With r2SCAN+rVV10 and r2SCAN, we obtain for Mg4Se3S [Pmn21] a largest squared electromechanical coupling factor for thickness-shear vibration of 7.8 %, a maximum effective transverse piezoelectric coefficient e$_{31}$,f of 0.48 C/m2 and a largest energy harvesting figure of merit e$_{31}$,f²/ε of 3.5 GPa.

Calculations on Sc2CrVO6 [R3] with PBEsol+U yield a largest squared electromechanical coupling factor for thickness-shear vibration of 9.7 %, a maximum effective transverse piezoelectric coefficient e$_{31}$,f of 1.59 C/m2 and a largest energy harvesting figure of merit e$_{31}$,f²/ε of 16.3 GPa.

Calculations on Cu2CdGeS4 [I-42m] with DFT-r2SCAN yield a largest squared electromechanical coupling factor for thickness-shear vibration of 1.8 %, a maximum effective transverse piezoelectric coefficient e$_{31}$,f of 0.27 C/m2 and a largest energy harvesting figure of merit e$_{31}$,f²/ε of 0.75 GPa.

Calculations on cristobalite-type GeO$_2$ [P4$_1$2$_1$2] with DFT-r2SCAN yield a largest squared electromechanical coupling factor for thickness-shear vibration of 0.0 %, a maximum effective transverse piezoelectric coefficient e$_{31}$,f of 0.02 C/m2 and a largest energy harvesting figure of merit e$_{31}$,f²/ε of 0.01 GPa.

Calculations on trigonal MgZn$_4$Se$_5$ [P3m1] with DFT-r2SCAN yield a largest squared electromechanical coupling factor for thickness-shear vibration of 0.5 %, a maximum effective transverse piezoelectric coefficient e$_{31}$,f of 0.14 C/m2 and a largest energy harvesting figure of merit e$_{31}$,f²/ε of 0.3 GPa.

Calculations on hexagonal AgCuSc$_2$O$_4$ [P$\bar{6}$m2] with DFT-r2SCAN yield a largest squared electromechanical coupling factor for thickness-shear vibration of 0.0 %, a maximum effective transverse piezoelectric coefficient e$_{31}$,f of 0.03 C/m2 and a largest energy harvesting figure of merit e$_{31}$,f²/ε of 0.01 GPa.

Calculations on tetragonal MgGaAlSe$_4$ [I$\bar{4}$] with r2SCAN+rVV10 and r2SCAN yield a largest squared electromechanical coupling factor for thickness-shear vibration of 1.5 %, a maximum effective transverse piezoelectric coefficient e$_{31}$,f of 0.22 C/m2 and a largest energy harvesting figure of merit e$_{31}$,f²/ε of 0.62 GPa.

With DFT-r2SCAN, we obtain for CaLaNS [R3m] a largest squared electromechanical coupling factor for thickness-shear vibration of 11.7 %, a maximum effective transverse piezoelectric coefficient e$_{31}$,f of 1.34 C/m2 and a largest energy harvesting figure of merit e$_{31}$,f²/ε of 8.0 GPa.

Calculations on Rb2TiF6 [P63mc] with DFT-r2SCAN yield a largest squared electromechanical coupling factor for thickness-shear vibration of 0.0 %, a maximum effective transverse piezoelectric coefficient e$_{31}$,f of 0.06 C/m2 and a largest energy harvesting figure of merit e$_{31}$,f²/ε of 0.06 GPa.

With DFT-r2SCAN, we obtain for trigonal YCuSeS [P3m1] a largest squared electromechanical coupling factor for thickness-shear vibration of 1.2 %, a maximum effective transverse piezoelectric coefficient e$_{31}$,f of 0.27 C/m2 and a largest energy harvesting figure of merit e$_{31}$,f²/ε of 0.53 GPa.